- carbon (space group Fd$\bar{3}$m, #227), (001)-plane biaxial strain: +1.6%, cell clamped out of plane: SCC-DFTB (tight binding) harmonic mean of the directional hole effective masses 0.431 m_0, energy relative to the unstrained structure 11.84 meV per atom, average in-plane stress (σ$_{xx}$ + σ$_{yy}$)/2 (tensile > 0) 20.29 GPa [observed: unstrained C (diamond, Fd-3m): hole mass = 0.75 m_e (Hall effective mass)]
- ScGeS$_{3}$ (space group R$\bar{3}$, #148): LDA maximum zone-center phonon frequency without the nonanalytic correction 375 cm⁻¹
- NaCr$_{2}$O$_{4}$ (space group Cmcm, #63), double counting: following, kelvin: 600: PBEsol+DMFT at 600 K, paramagnetic E$_{g}$ (DMFT, paramagnetic) 0.0 eV, largest long-lived local moment along one axis in paramagnetic DMFT 2.4 μB, max. local √⟨m_z²⟩ (DMFT) 2.67 μB
- Y$_{2}$GaBr (space group P$\bar{3}$m1, #164): r²SCAN (remark: the magnetic order is undecided) site magnetic moment (max.) 0.18 μB, magnetization 0.06 T, absolute value of the spin polarization at E$_{F}$ 6 %, energy by which FM order is favored over the best competing order 1.7 meV per magnetic atom